First-principles data

According to r2SCAN+D3(BJ), HfZr2S6 in R-3 has a unit-cell volume (hexagonal axes, 27 atoms) of 610.3 Å³.

According to r2SCAN+rVV10, Sr5Bi3O in I4/mcm has a volume of the unit cell of 1191 Å³, a number of atoms in the cell of 36 and a volume per atom of 33.07 Å³.

At the DFT (r2SCAN) level, TiAl28 in I-43m shows a conventional cell volume of 942.5 Å³ and a number of atoms in the cell of 58.

At the hybrid DFT (HSE06) level, CdInGaTe4 in I-4 shows a unit-cell volume of 480.9 Å³ and a number of formula units Z of 2.

According to DFT-PBEsol, Mg3Y2In3 in P-6m2 has a volume of the unit cell of 210.0 Å³ and a number of formula units Z of 1.

According to DFT-PBEsol, Si3CGe2 in Cm has a unit-cell volume (Z = 4) of 410.8 Å³ and a volume per atom of 17.12 Å³.

According to DFT (r2SCAN), La2Ni3CuSn4 in P-4m2 has a unit cell volume (10 atoms) of 205.4 Å³ and a volume per atom of 20.54 Å³.

At the PET-OMat-S (machine-learned potential) level, Rb2Na2AuBr2Cl in P2/m shows a unit cell volume of 284.2 Å³, a number of formula units Z of 1 and a volume per atom of 35.52 Å³.

At the PET-OMat-S (machine-learned potential) level, MnCrSi2 in P21 shows a unit cell volume (8 atoms) of 94.83 Å³.

At the DFT (r2SCAN) level, Mg4Ni3In8 in P-4m2 shows a unit-cell volume of 308.4 Å³, a number of atoms in the cell of 15 and a volume per atom of 20.56 Å³.

At the r2SCAN+rVV10 level, Hf2Zn in I4/mmm shows a unit cell volume of 115.8 Å³, a number of atoms in the cell of 6 and a volume per atom of 19.30 Å³.

According to PET-OMAD-S (machine-learned potential), Hg6SeSTe4 in C2 has a cell volume V of 675.9 Å³ and a number of atoms in the cell of 24.

According to MACE-MPA-0 (machine-learned potential), KS3Cl in R3m has a unit cell volume (hexagonal axes) of 459.6 Å³ and a number of formula units Z of 3.

According to DFT (LDA), GeTe2 in I4/mcm has a unit-cell volume of 324.7 Å³ and a number of atoms in the cell of 12.

At the DFT (r2SCAN) level, CaMgSi in Pnma shows a unit cell volume (12 atoms) of 272.5 Å³.

According to r2SCAN+rVV10, BaZr2SeS3 in I4/mmm has a conventional cell volume (Z = 4) of 684.0 Å³.